Ga<sub>4</sub>Au<sub>4</sub>Sc<sub>2</sub>YLa (space group C2/m) by hybrid DFT (HSE06) → conventional cell volume 490.4 Å³, number of formula units Z 2
Zn<sub>2</sub>KCsAs<sub>2</sub> (space group P-3m1) by BLYP → unit cell volume (6 atoms) 183.8 Å³, volume per atom 30.63 Å³
Cd<sub>2</sub>Ir<sub>3</sub>Zr<sub>2</sub> (space group R-3m) by hybrid DFT (HSE06) → cell volume V (hexagonal axes) 394.4 Å³, number of atoms in the cell 21
face-centered cubic gold by SCAN → unit-cell volume 68.52 Å³, number of atoms in the cell 4
Bi<sub>4</sub>Sb<sub>2</sub>Te<sub>9</sub> (space group C2/m) by PBE+D3(BJ) → unit cell volume 987.7 Å³, number of formula units Z 2
TiMnN<sub>2</sub> (space group I-42d) by DFT (r2SCAN) → unit cell volume (Z = 4) 191.7 Å³
tungsten mononitride (WN) (space group P6<sub>3</sub>mc) by optB86b-vdW → cell volume V 47.06 Å³, number of formula units Z 2, volume per atom 11.77 Å³
SnLiF<sub>3</sub> (space group R3m) by DFT (r2SCAN) (remark: doubtful: two programs disagree under PBEsol) → unit cell volume (hexagonal axes, 15 atoms) 196.4 Å³
fluorite MgF2 (space group Fm-3m) by BLYP → volume of the conventional unit cell 128.4 Å³, number of formula units Z 4, volume per atom 10.70 Å³
Tl<sub>3</sub>RuY<sub>3</sub>Ge<sub>2</sub> (space group P-62m) by r2SCAN+SOC → volume of the conventional unit cell (9 atoms) 204.2 Å³
Cr2AsSb (space group Pmn21) by DFT (PBEsol) → cell volume V 135.4 Å³, number of atoms in the cell 8
CuZr<sub>8</sub> (space group I4/mmm) by MEAM (force field) → volume of the conventional unit cell (Z = 2) 394.7 Å³